First-principles data

r2SCAN+rVV10 predicts that PbCdBr4 (I41/a, #88) has a magnetic moment per formula unit of 0.00 μB.